Within optB88-vdW, a neutral vacancy on the B sublattice (V_B) (site 2 of 3) in monoclinic Al2B5N7 [Cm] (42-atom cell, from the pure elements) (remark: doubtful: it includes the strain energy of another functional's geometry) is found to have a defect formation enthalpy ΔHf of 8.00 eV.

A Mg-for-La substitution (Mg_La) in hexagonal SnCuLa3Se7 [P63] (in the growth that favours it most) was studied in r²SCAN+rVV10 with HSE06 band edges (remark: further charges may be stable), where its formation energy at the VBM for charge state +1 equals 1.79 eV, its formation energy at the VBM for charge state 0 equals 1.50 eV and its formation energy at the VBM for charge state -1 equals 1.98 eV.

Within r2SCAN, tetragonal Ga2Ir4MnMg [P4/mmm] is found to have a resistivity–mean free path product along the worst axis of 15.3 ×10⁻¹⁶ Ω m².

Within HSE06, tetragonal PtIrFe6Ti8 [I4/mmm] (-3% biaxial strain in the (110) plane, other dimensions held) is found to have a density of states within about 0.4 eV of the Fermi energy of 0.379 states/eV per atom, a strain energy Es of 41.88 meV per atom and a direction-averaged in-plane stress σip (positive for tension) of -17.54 GPa.

Within r2SCAN, TiZn5 [Immm] is found to have an average Bader volume per Ti atom of 11.6 Å3 and an average Bader volume per Zn atom of 15.5 Å3.

tetragonal Ir3Rh2Fe3 [P4/mmm] was studied in r2SCAN, where its volume per atom equals 13.4 Å3/atom.

Within r2SCAN, orthorhombic Bi2Pd8P [Immm] is found to have a R(450 nm) of 46 %, a R(550 nm) of 55 %, a R(633 nm) of 58 % and a R(650 nm) of 59 %.

trigonal V2C [P-3m1] was studied in r2SCAN, where its mass density equals 5.86 g/cm3, its decomposition energy ΔEd (compound minus competing phases) equals 12 meV per atom, its energy of cohesion equals 6.21 eV/atom and its total density of states (TDOS) at EF equals 0.35 per eV per atom. Experimentally, it has a density of 5.75 g/cm³ (Mo2C type, x-ray).